PBEsol gives KYSSe in R3m, No. 160 a direction-averaged hole mass m$_h$ (harmonic mean) of 0.482 m0, a modulus of rigidity (Hill average) of 27.44 GPa, a Young's modulus E in the Hill approximation of 67.90 GPa, an elastic constant C$_{11}$ of 87.80 GPa and an elastic constant C$_{12}$ of 23.67 GPa.

PBEsol gives Cd$_4$GeSiO$_8$ in P2/m, No. 10 ((010) biaxial strain, ε$_∥$ = +2.4%, ε$_⊥$ = 0) (remark: doubtful: two programs disagree under PBEsol) a direction-averaged hole mass m$_h$ (harmonic mean) of 2.027 m0.

r2SCAN+D3(BJ) gives ordered GaTe$_{0.5}$Se$_{0.5}$ in P$\bar{3}$m1, No. 164 a direction-averaged hole mass m$_h$ (harmonic mean) of 0.260 m0.

r2SCAN gives Rb2ScCl5 in P4/mmm (remark: doubtful) a direction-averaged hole mass m$_h$ (harmonic mean) of 1.616 m0.

EV93 gives Y$_3$Sc$_2$In$_2$N$_7$ in R$\bar{3}$m, No. 166 a direction-averaged hole mass m$_h$ (harmonic mean) of 0.447 m0.

PBEsol gives LaSnO2Br in I4mm a direction-averaged hole mass m$_h$ (harmonic mean) of 1.198 m0, a modulus of rigidity (Hill average) of 30.66 GPa, a Young's modulus E in the Hill approximation of 72.99 GPa, an elastic constant C$_{11}$ of 114.9 GPa and an elastic constant C$_{12}$ of 54.20 GPa.

TPSS gives Sr$_4$Zr$_3$TiO$_{12}$ in P4/mmm, No. 123 (at 2 GPa) (remark: doubtful) a direction-averaged hole mass m$_h$ (harmonic mean) of 1.422 m0.

TASK gives chalcopyrite AgGaS$_2$ in I$\bar{4}$2d, No. 122 a direction-averaged hole mass m$_h$ (harmonic mean) of 0.649 m0.

LDA predicts that Mg$_2$Be$_4$Se$_3$Te$_3$ in P3m1, No. 156 has a direction-averaged hole mass m$_h$ (harmonic mean) of 0.440 m0.

GLLB-SC gives Cd$_3$HgZn$_2$Te$_6$ in P3m1, No. 156 a direction-averaged hole mass m$_h$ (harmonic mean) of 0.155 m0.

LDA predicts that ordered GeSe$_{0.5}$Te$_{0.5}$ in Pmn2$_1$, No. 31 (ε$_{biax}$ = +1.2% in the (010) plane) has a direction-averaged hole mass m$_h$ (harmonic mean) of 0.306 m0.

r2SCAN gives Cs2PtI6 in Fm-3m (+0.75% biaxial strain in the (111) plane) (remark: doubtful) a direction-averaged hole mass m$_h$ (harmonic mean) of 0.940 m0.